{"formula": "Ni2Co3Pd", "sg": "P-6m2", "case": "(11-20)-plane biaxial strain: -1%", "xc": "r2SCAN", "(11-20) out-of-plane strain [%]": 1.074}
{"formula": "AlN", "case": "(11-20)-plane biaxial strain: -2.4%", "xc": "r2SCAN", "(11-20) out-of-plane strain [%]": 1.668}